Simulation summary

crystal, symmetry, functional, result
orthorhombic BaCaZnAg, #38, r2SCAN+SOC, cell volume V 252.8 Å³; number of atoms in the cell 8; volume per atom 31.60 Å³
monoclinic Be2HfZrTe2, #11, r2SCAN+rVV10, volume of the unit cell (12 atoms) 242.8 Å³
monoclinic BaCaS4, #13, r2SCAN+rVV10, unit cell volume (12 atoms) 313.6 Å³
tetragonal Mg2HfZrPt4, #123, DFT-PBEsol, volume of the unit cell 135.1 Å³; number of formula units Z 1
Sr2CO4, P-3m1, DFT-r2SCAN, unit cell volume (14 atoms) 180.9 Å³
trigonal SnC, #156, PET-OMat-S (machine-learned potential), conventional cell volume 100.2 Å³; number of formula units Z 3; volume per atom 16.71 Å³
tetragonal ScZrBi, #139, DFT-r2SCAN, conventional cell volume 291.4 Å³; number of atoms in the cell 12; volume per atom 24.28 Å³
trigonal Cu4InGa3O8, #164, CHGNet 0.3.0 (machine-learned potential), volume of the unit cell 193.3 Å³; number of formula units Z 1